Simulation summary

crystal  space group  functional  density [g/cm³]  cohesive energy [eV/atom]  states at Fermi level [per eV per atom]
PtRe7  P-6m2, no. 187  DFT (r2SCAN)  21.21  7.41  0.715